DFT results

[PET-OMAD-S (machine-learned potential)] TlAl (Cmmm): unit-cell volume (4 atoms) = 93.20 Å³